Compound  Space group  System  Functional  Result
SrNiN  Pnma  -  PBEsol  magnetic moment 0.00 μB per atom
rhombohedral HgGa<sub>4</sub>P<sub>4</sub>Se  R3m  at 300 K  r2SCAN  median free path (heat carriers) 24 nm; median speed (heat carriers) 2.3 km/s; median lifetime (heat carriers) 11 ps